DFT-r2SCAN predicts that the (210) surface of La2Ni (space group Pnma) (no spin) has a vacuum work function of 2.88 eV.